Computed values

HSE06+SOC predicts that conduction electrons in Li<sub>2</sub>O<sub>11</sub>Ta<sub>4</sub> (R-3c) has a thermoelectric power at 600 K and a carrier density of 1e+18 cm⁻³ of -708 uV/K, a thermoelectric power at 600 K and a carrier density of 1e+19 cm⁻³ of -510 uV/K, a thermoelectric power at 600 K and a carrier density of 1e+20 cm⁻³ of -312 uV/K and a thermoelectric power at 600 K and a carrier density of 1e+21 cm⁻³ of -114 uV/K.
HSE06+SOC predicts that conduction electrons in orthorhombic calcium zirconium oxide (Pnma) has a thermoelectric power at 600 K and a carrier density of 1e+18 cm⁻³ of -626 uV/K, a thermoelectric power at 600 K and a carrier density of 1e+19 cm⁻³ of -430 uV/K, a thermoelectric power at 600 K and a carrier density of 1e+20 cm⁻³ of -253 uV/K and a thermoelectric power at 600 K and a carrier density of 1e+21 cm⁻³ of -137 uV/K.
HSE06+SOC gives holes in ThNI (P4/nmm) a thermoelectric power at 600 K and a carrier density of 1e+18 cm⁻³ of 538 uV/K, a thermoelectric power at 600 K and a carrier density of 1e+19 cm⁻³ of 344 uV/K, a thermoelectric power at 600 K and a carrier density of 1e+20 cm⁻³ of 179 uV/K and a thermoelectric power at 600 K and a carrier density of 1e+21 cm⁻³ of 124 uV/K.
HSE06+SOC predicts that holes in CFNSSn (Pnma) has a thermoelectric power at 600 K and a carrier density of 1e+18 cm⁻³ of 677 uV/K, a thermoelectric power at 600 K and a carrier density of 1e+19 cm⁻³ of 479 uV/K, a thermoelectric power at 600 K and a carrier density of 1e+20 cm⁻³ of 286 uV/K and a thermoelectric power at 600 K and a carrier density of 1e+21 cm⁻³ of 116 uV/K.